First-principles data

NiWTi2 (space group No. 225), neutral Ti on the Ni site (TiNi), supercell size: 32 atoms; SG4; electronic DOS in a window of about ±0.4 eV centered on the Fermi energy: 0.785 states/eV per atom
AlTiNb2C2 (space group No. 186); MS2; electronic DOS in a window of about ±0.4 eV centered on the Fermi energy: 0.317 states/eV per atom
YBaB12 (space group No. 225); DFT-HSE06; electronic DOS in a window of about ±0.4 eV centered on the Fermi energy: 0.063 states/eV per atom
La2Y4Au4ZnAgIn6 (space group Imm2); r2SCAN+rVV10; electronic DOS in a window of about ±0.4 eV centered on the Fermi energy: 0.441 states/eV per atom
GaCu3CdMg (space group No. 186); WC; electronic DOS in a window of about ±0.4 eV centered on the Fermi energy: 0.194 states/eV per atom
Hf5Te4 (space group No. 87); M06-SX; electronic DOS in a window of about ±0.4 eV centered on the Fermi energy: 0.394 states/eV per atom
GaZn2CuSe4 (space group No. 160), neutral Ga vacancy (VGa), supercell size: 32 atoms; BEEF-vdW; electronic DOS in a window of about ±0.4 eV centered on the Fermi energy: 0.304 states/eV per atom
ScY4Se7 (space group No. 8), S-for-Se substitution (SSe) (site 5 of 7), 1 out of 21; DFT-HSE06; electronic DOS in a window of about ±0.4 eV centered on the Fermi energy: 0.143 states/eV per atom
Zn3RuLa2 (space group No. 166), neutral Zn on the La site (ZnLa), supercell size: 24 atoms; r2SCAN-L; electronic DOS in a window of about ±0.4 eV centered on the Fermi energy: 0.672 states/eV per atom
Al5Au7 (space group No. 12), Pd-for-Au substitution (PdAu) (next to 4 Al and 9 Au), 1 out of 21; DFT-r2SCAN; electronic DOS in a window of about ±0.4 eV centered on the Fermi energy: 0.253 states/eV per atom
Pt2WTiSi4 (space group No. 123), neutral W vacancy (VW), supercell size: 32 atoms; HSE12s; electronic DOS in a window of about ±0.4 eV centered on the Fermi energy: 0.380 states/eV per atom
InAg2SeS2 (space group No. 9), under biaxial strain of +1% in the (001) plane; DFT-PBEsol (remark: doubtful: the average over energy may be far from the value at the Fermi level itself, and can even change the other way); electronic DOS in a window of about ±0.4 eV centered on the Fermi energy: 0.460 states/eV per atom